First-principles data

Formula  Symmetry  System  Functional  Remark  Result
KTlHgF6  P312  -  r2SCAN + spin-orbit coupling  -  valence-band spin-splitting energy 68 meV; SOC-induced conduction-band spin splitting 0.00 meV
SrCa2LaIr  P2/m  Rh substituting for Ir, 1 in 6  HSE06  -  N(E) within ~0.4 eV of EF 0.621 states/eV per atom
Ta3Nb4Au2  C2/m, monoclinic  -  r2SCAN  -  Bader volume averaged over Ta sites 17.2 Å^3; Bader volume averaged over Nb sites 16.1 Å^3; Bader volume averaged over Au sites 22.1 Å^3
Sc2Mg2CuAgAu2  P-4m2  -  r2SCAN  -  per-atom electron population of the occupied Sc(3d) states 2.1; occupied Sc 3d band center relative to the Fermi level -2.08 eV; per-atom electron population of the occupied Cu(3d) states 9.8; occupied Cu 3d band center relative to the Fermi level -3.01 eV; per-atom electron population of the occupied Ag(4d) states 9.8; occupied Ag 4d band center relative to the Fermi level -5.41 eV
Hf3Ir7Si4  C2/m, monoclinic  -  r2SCAN  -  unscreened free-electron (Drude) plasma energy 2.88 eV; minimum unscreened ħω_p over polarizations 2.44 eV; lowest plasmon excitation energy 23.56 eV; solar absorptance of an opaque sample 49 %; daylight transmittance of a 10 nm film 23 %; width of the photon-energy range with hyperbolic dispersion 0.00 eV
Cs2Ru4AsP3  Amm2, orthorhombic  -  PBEsol  -  E_form -0.58 eV atom⁻¹
Hf2TiNi2Pd2As4  Pm, monoclinic  -  r2SCAN  may be too low, without LO-TO splitting  frequency of the highest phonon mode 302 cm⁻¹
NbRuNiCu  P-1  -  HSE06  -  volume per atom 13.1 Å^3/atom
SrH4P2O6  P-1, triclinic  -  r2SCAN+rVV10  -  C45 -2.7 GPa; C46 0.2 GPa; C56 -0.8 GPa
RhTaO4  I41md, tetragonal  conduction-band electrons  HSE06 + spin-orbit coupling  -  S at carrier concentration 1e+18 cm⁻³ and T = 300 K -626 μV K⁻¹; S at carrier concentration 1e+19 cm⁻³ and T = 300 K -428 μV K⁻¹; S at carrier concentration 1e+20 cm⁻³ and T = 300 K -234 μV K⁻¹; S at carrier concentration 1e+21 cm⁻³ and T = 300 K -83 μV K⁻¹
KLiNp2Cl8  P-1, triclinic  -  r2SCAN+rVV10 shifted to the HSE06 gap  -  long-wavelength index of refraction 1.73; ε∞ 2.99; refractive index at 589 nm 1.77; Δn (long-wavelength limit) 0.110; birefringence at a wavelength of 589 nm 0.137; Abbe number 26
Co5Zn  P-62m, hexagonal  -  r2SCAN  -  colour parameter L* 85; colour parameter a* 0.00; CIELAB b* (+ yellow, − blue) 4; C* (CIELAB color) 4
Cs2KPBr6  P21/c, monoclinic  -  r2SCAN+rVV10  -  occupied Br 4p band center relative to the valence band maximum -1.66 eV
LiPrS2  R-3m, rhombohedral  -  r2SCAN  -  modulus of elasticity in shear 23 GPa; tensile modulus 60 GPa
FeHfZrS5  P21/m, monoclinic  -  r2SCAN+rVV10  -  E_form -1.46 eV atom⁻¹
amorphous In0.49W0.19Sn0.18Zn0.14O1.805  -  -  r2SCAN+rVV10  a learned potential made the glass  harmonic phonon specific heat at 100 K 0.165 J g⁻¹ K⁻¹; harmonic phonon specific heat at 150 K 0.235 J g⁻¹ K⁻¹; harmonic phonon specific heat at 200 K 0.288 J g⁻¹ K⁻¹; harmonic phonon specific heat at 250 K 0.328 J g⁻¹ K⁻¹; harmonic phonon specific heat at 300 K 0.357 J g⁻¹ K⁻¹; harmonic phonon specific heat at 400 K 0.394 J g⁻¹ K⁻¹
beta-Zn2P2O7  -  point defect O_i  r2SCAN with HSE06 band edges  further charges may be stable  ZPL (e⁻ capture at q = -1) 3.64 eV; structural relaxation energy after a defect of charge -1 captures an electron 1.68 eV; mean phonon energy ħω for electron capture at q = -1 76 meV; classical activation energy for non-radiative electron capture by a centre of charge -1 0.57 eV; emission maximum assuming radiative electron capture by a center of charge -1 1.95 eV; emission FWHM at 300 K for electron capture in charge state -1 0.89 eV
(010) Ba2CaPd3O6 surface  Fmmm, orthorhombic  terminated by a half layer of Ba, with Ba beneath  r2SCAN  -  perpendicular relaxation of the outermost barium atoms away from the slab's central plane -0.23 Å
Sr3Ga3Ge2SbO14  P321  holes  HSE06 + spin-orbit coupling  The holes are so heavy that they may hop rather than move in bands, which the calculation assumes  S at carrier concentration 1e+18 cm⁻³ and T = 300 K 781 μV K⁻¹; S at carrier concentration 1e+19 cm⁻³ and T = 300 K 582 μV K⁻¹; S at carrier concentration 1e+20 cm⁻³ and T = 300 K 384 μV K⁻¹; S at carrier concentration 1e+21 cm⁻³ and T = 300 K 185 μV K⁻¹
W3MnB4  Pmm2, orthorhombic  -  r2SCAN  -  modulus of elasticity in shear 208 GPa; tensile modulus 512 GPa; Poisson ratio (ν) 0.23; crystal density 13.6 g/cm³; bulk modulus of elasticity 317 GPa; universal anisotropy index A^U 0.11
orthorhombic perovskite SmScO3  -  -  r2SCAN  -  electron Fröhlich coupling constant 4.12; polaron binding energy E_pol (electron) 311 meV; dimensionless Fröhlich hole–phonon coupling constant 3.47; binding energy of the hole polaron 261 meV; averaged LO-phonon energy ELO 71 meV
Fr2LiGdCl6  Fm-3m, cubic  -  r2SCAN+rVV10  -  calculated smallest direct band-gap energy Eg,dir 4.25 eV; calculated Eg^SOC 4.04 eV
Li2HgCl4  I-42m, tetragonal  -  r2SCAN+rVV10  -  modulus of elasticity in shear 5 GPa; tensile modulus 13 GPa
LaPtSi2  R-3m, rhombohedral  -  PET-OMAD-S (machine-learned potential)  -  lowest optical-branch frequency at the BZ center (negative for an imaginary mode) 100.2 cm⁻¹
Na5LuMo4O16  I41/a, tetragonal  -  r2SCAN  -  calculated energy band gap 4.20 eV
InRhIrO6  P-31c  -  r2SCAN  -  B0 178 GPa
Cd2BeO3  Cmc21, orthorhombic  -  r2SCAN  -  B0 138 GPa
Sr2MgRuO6  Fm-3m, cubic  -  r2SCAN  -  ⟨q_Bader⟩(Sr) 1.64 e; ⟨q_Bader⟩(Mg) 1.76 e; ⟨q_Bader⟩(Ru) 2.26 e; ⟨q_Bader⟩(O) -1.22 e
(001) Zr2O surface  P42/mnm, tetragonal  9.8 Å film  vdW-DF3-opt2  doubtful: it includes the strain energy of another functional's geometry  E_surf 1.99 J/m2
Ba3Au4Al4  I-43m, cubic  -  r2SCAN  -  real permittivity ε′ at 633 nm -3.9; dielectric loss factor ε″ at 633 nm wavelength 13
CaYSeS  R3m, rhombohedral  -  r2SCAN  -  calculated energy band gap 0.00 eV
(010) ScRhO3 surface  P21/c, monoclinic  terminated by a half layer of O, with O and 2 Rh beneath, from the bulk band edges  HSE06  -  VBM depth below vacuum 6.24 eV